DFT results

GdCrTeO₆ (space group P3̄1c), calculated at 600 K | r2SCAN+U | median mean free path of heat carriers: 17 nm | median v_g of heat-carrying phonons: 2.7 km s⁻¹ | κ-weighted median phonon relaxation time: 6.4 ps
PtIn₆Ga₂O₈ (space group Fm3̄m), calculated at 300 K | DFT (r2SCAN) | median mean free path of heat carriers: 140 nm | median v_g of heat-carrying phonons: 3.0 km s⁻¹ | κ-weighted median phonon relaxation time: 37 ps
CdBeSe₂ (space group Cm), calculated at 300 K | DFT (r2SCAN) | median mean free path of heat carriers: 120 nm | median v_g of heat-carrying phonons: 2.1 km s⁻¹ | κ-weighted median phonon relaxation time: 54 ps
CoSnF6 (space group R-3), at 600 K | r2SCAN+U | median mean free path of heat carriers: 7.2 nm | median v_g of heat-carrying phonons: 2.8 km s⁻¹ | κ-weighted median phonon relaxation time: 2.6 ps